DFT results

With DFT (PBEsol), we obtain for hexagonal Ni<sub>2</sub>GdSi<sub>3</sub> (P6/mmm) (remark: another spin order may be lower) a net magnetic moment of 6.77 μB/formula unit.
Calculations on monoclinic VMnB<sub>6</sub> (Cm) with DFT (r2SCAN) (remark: another spin order may be lower) yield a M<sub>tot</sub> of 1.28 μB per formula unit.
Calculations on cubic Rh<sub>3</sub>Ce (Pm-3m) with PBE+D3 yield a net magnetic moment of 0.00 μB per formula unit.
With r²SCAN+rVV10, we obtain for trigonal SrBrCl (P3m1) a total spin moment of 0.00 μB/formula unit.
With DFT (r2SCAN), we obtain for tetragonal Ga<sub>4</sub>Co<sub>8</sub>Fe<sub>3</sub>W (P4/mmm) (remark: the magnetic order is undecided) a total magnetic moment per formula unit of 18.78 μB.
With DFT (r2SCAN), we obtain for Mg2IrO4 (C2221) a total spin moment of 0.00 μB per formula unit.
Calculations on rhombohedral CdMg<sub>4</sub>Se<sub>5</sub> (R3m) with r²SCAN+rVV10 yield a total magnetic moment of 0.00 μB per formula unit.
Calculations on monoclinic AlAgSiTe<sub>4</sub> (Pc) with DFT (r2SCAN) yield a magnetic moment per formula unit of 0.00 μB.
Calculations on monoclinic CrSr<sub>2</sub>F<sub>8</sub> (C2/m) with r²SCAN+U yield a total magnetic moment per formula unit of 2.00 μ_B.
With TPSS, we obtain for orthorhombic VZrHfN<sub>3</sub> (Imm2) (remark: another spin order may be lower) a net moment of 1.48 μB/formula unit.
Calculations on monoclinic NiK<sub>2</sub>Cl<sub>2</sub>F<sub>2</sub> (C2/m) with r²SCAN+U yield a magnetic moment of 2.00 μB per formula unit.
With DFT (r2SCAN), we obtain for hexagonal AlRuU (P-62m) a total magnetic moment per formula unit of 2.1 μB.
Calculations on cubic Fe<sub>3</sub>Sb (Pm-3m) with DFT (PBE) (remark: doubtful) yield a total spin moment per formula unit of 7.99 μB.
Calculations on trigonal GaCuO<sub>2</sub> (P3m1) with PW91 yield a total spin moment of 0.00 μB/formula unit.
Calculations on Ba3GeTe (Pnma) with r²SCAN+rVV10 yield a total magnetic moment of 0.00 μB per formula unit.
With LDA (VWN), we obtain for cubic GaPdRhNi (F-43m) a net moment per formula unit of 0.70 μB.
Calculations on hexagonal UAg<sub>2</sub>Cl<sub>6</sub> (P-6) with r²SCAN+rVV10 yield a magnetic moment of 0.00 μB/formula unit.
With r²SCAN+rVV10, we obtain for orthorhombic SnO<sub>2</sub> (Fdd2) a M<sub>tot</sub> of 0.00 μB per formula unit.
Calculations on trigonal LiFeTe<sub>2</sub>O<sub>6</sub> (P3) with r²SCAN+U yield a magnetic moment per formula unit of 0.00 μB.
Calculations on tetragonal CrTi<sub>4</sub>C<sub>2</sub>N<sub>3</sub> (I4mm) with DFT (r2SCAN) (remark: not the ground state) yield a magnetic moment of 2.19 μB/formula unit.
With DFT (r2SCAN), we obtain for IrSnGe3 (P3121) a total spin moment of 0.00 μB per formula unit.
With DFT (r2SCAN), we obtain for Mg3Si4O11 (Pmma) a M<sub>tot</sub> of 0.00 μB per formula unit.
Calculations on PdCrO2 (R-3m) with r²SCAN0 (remark: in its own antiferromagnetic order) yield a total magnetic moment per formula unit of 0.00 μB.
With r²SCAN+rVV10, we obtain for tetragonal SiAs<sub>2</sub>Se<sub>4</sub> (P4<sub>2</sub>/m) a magnetic moment of 0.00 μB per formula unit.